PBEsol+DMFT predicts that TaWMo2N4 [P-3m1] has an electronic heat capacity coefficient γ of 7.096 mJ/(mol K²). r²SCAN predicts that CaNi4B [P6/mmm, No. 191] has an energy above hull of 0.0 meV/atom, a cohesive energy of 4.76 eV/atom, a states at Fermi level of 0.52 per eV per atom, an unenhanced Sommerfeld coefficient of 7.32 mJ/(mol K²) and a density of 6.48 g/cm³. PBEsol+DMFT gives Hf6CoS2 [P-62m, No. 189] an electronic heat capacity coefficient γ of 12.033 mJ/(mol K²). r²SCAN predicts that SiGe [Pnnm] has a lowest optical phonon at the zone centre (negative if imaginary) of 71.84 cm⁻¹, a mean linear thermal expansion coefficient at 300 K of 4.252 10⁻⁶/K, a mean Grüneisen parameter at 300 K of 0.648, a heat capacity at constant pressure at 300 K of 42.88 J/(mol K) and an entropy at 298.15 K of 49.34 J/(mol K). PBEsol+DMFT gives Ir4Pt6Ni2CuAu3 [P1, No. 1] (on the lattice of Co4Pt6Ni2CuAu3) an electronic heat capacity coefficient γ of 44.67 mJ/(mol K²). r²SCAN, quasi-harmonic to first order, at constant pressure, with the electrons' part, if any predicts that B2 nickel monoaluminide (NiAl) [Pm-3m, No. 221] has a heat capacity at constant pressure at 300 K by r2SCAN of 45.8 J/(mol K). Experiment gives it a heat capacity of 10.984 cal/(mol K) (298 K). r²SCAN gives CaAu8Sb3 [P1] an energy above hull of 98 meV/atom, a cohesive energy of 3.24 eV/atom, a states at Fermi level of 0.36 per eV per atom, an unenhanced Sommerfeld coefficient of 10.2 mJ/(mol K²), a density of 13.14 g/cm³ and a formation energy with spin-orbit coupling of -0.147 eV/atom. PBEsol+DMFT at 600 K with a fixed double counting gives Fe6Al9Ge [P4/nmm] (double counting: fixed, bands: pbesol, kelvin: 600) a magnetic ions' share of the states at the poorer edge of the gap by DMFT, taken as 0 if there is no gap or a wide band sets it of 0.00 % and an electronic heat capacity coefficient by DMFT of 13 mJ/(mol K²). r²SCAN predicts that Ti3Ru4Si [R-3m] has an energy above hull of 13 meV/atom, a cohesive energy of 6.38 eV/atom, a states at Fermi level of 0.05 per eV per atom, an unenhanced Sommerfeld coefficient of 0.96 mJ/(mol K²) and a density of 8.63 g/cm³. r²SCAN predicts that BaZnGa2Ge [Imm2, No. 44] has an energy above hull of 21 meV/atom, a cohesive energy of 3.07 eV/atom, a states at Fermi level of 0.20 per eV per atom, an unenhanced Sommerfeld coefficient of 2.35 mJ/(mol K²) and a density of 6.25 g/cm³. r²SCAN, harmonic predicts that CuBeAlO3 [P3m1] has a ratio of the lowest phonon gap's upper edge to its lower (1 if there is no gap) by r2SCAN of 1, a zero-point energy by r2SCAN of 90.1 meV per atom and a vibrational entropy at 298 K by r2SCAN of 76.8 J/(mol K). r²SCAN predicts that La4GaSi3 [Pmm2, No. 25] has an energy above hull of 3 meV/atom, a cohesive energy of 4.86 eV/atom, a states at Fermi level of 0.50 per eV per atom, an unenhanced Sommerfeld coefficient of 9.52 mJ/(mol K²) and a density of 5.55 g/cm³. PBEsol+DMFT gives Ni5Ge (100) [C2/m, No. 12] (3.7 Å film) an electronic heat capacity coefficient γ of 106.32 mJ/(mol K²). r²SCAN, harmonic predicts that SrNb8O14 [Pbam] has a ratio of the lowest phonon gap's upper edge to its lower (1 if there is no gap) by r2SCAN of 1.03, a zero-point energy by r2SCAN of 65.0 meV per atom and a vibrational entropy at 298 K by r2SCAN of 430 J/(mol K). PBEsol+DMFT gives perovskite-type SmRh3B an electronic heat capacity coefficient γ of 11.125 mJ/(mol K²). r²SCAN gives DyP5 [P21/m, No. 11] an isochoric heat capacity (50 K) of 26.4 J/(mol K), an isochoric heat capacity (100 K) of 63.0 J/(mol K), an isochoric heat capacity (200 K) of 108.0 J/(mol K), an isochoric heat capacity (298 K) of 126.6 J/(mol K), an isochoric heat capacity (600 K) of 143.4 J/(mol K) and an isochoric heat capacity (1000 K) of 147.0 J/(mol K). r²SCAN gives Nb2Ru3Al [Cmmm] an energy above hull of 86 meV/atom, a cohesive energy of 6.41 eV/atom, a states at Fermi level of 0.51 per eV per atom, an unenhanced Sommerfeld coefficient of 7.14 mJ/(mol K²) and a density of 9.55 g/cm³. r²SCAN gives Dy2Pd2In [P4/mbm, No. 127] an energy above hull of 0.0 meV/atom, a states at Fermi level of 0.50 per eV per atom, an unenhanced Sommerfeld coefficient of 5.90 mJ/(mol K²) and a density of 9.99 g/cm³. r²SCAN gives CrZn8 [I4/mmm] an energy above hull of 46 meV/atom, a cohesive energy of 1.69 eV/atom, a states at Fermi level of 0.25 per eV per atom, an unenhanced Sommerfeld coefficient of 5.22 mJ/(mol K²) and a density of 7.50 g/cm³. r²SCAN predicts that tetragonal copper manganese arsenide (MnCuAs) [P4/nmm, No. 129] has an energy above hull of 54 meV/atom, a cohesive energy of 3.57 eV/atom, a states at Fermi level of 0.13 per eV per atom, an unenhanced Sommerfeld coefficient of 0.93 mJ/(mol K²) and a density of 7.09 g/cm³. r²SCAN gives Ti3Te [I-4, No. 82] an energy above hull of 24 meV/atom, a cohesive energy of 4.50 eV/atom, a states at Fermi level of 0.70 per eV per atom, an unenhanced Sommerfeld coefficient of 6.60 mJ/(mol K²), a density of 6.13 g/cm³ and a formation energy with spin-orbit coupling of -0.413 eV/atom. r²SCAN predicts that SrNiIrAl5 [Imm2, No. 44] has an energy above hull of 35 meV/atom, a cohesive energy of 4.57 eV/atom, a states at Fermi level of 0.39 per eV per atom, an unenhanced Sommerfeld coefficient of 7.36 mJ/(mol K²), a density of 5.39 g/cm³ and a formation energy with spin-orbit coupling of -0.620 eV/atom. r²SCAN gives HfTiC [C2/m, No. 12] an energy above hull of 72 meV/atom, a cohesive energy of 6.92 eV/atom, a states at Fermi level of 0.56 per eV per atom, an unenhanced Sommerfeld coefficient of 3.93 mJ/(mol K²), a density of 8.82 g/cm³ and a formation energy with spin-orbit coupling of -0.698 eV/atom. r²SCAN gives Hf2Ni2Rh4C [I4/mmm, No. 139] an energy above hull of 0.0 meV/atom, a cohesive energy of 6.38 eV/atom, a states at Fermi level of 0.02 per eV per atom, an unenhanced Sommerfeld coefficient of 0.54 mJ/(mol K²), a density of 12.39 g/cm³ and a formation energy with spin-orbit coupling of -0.668 eV/atom.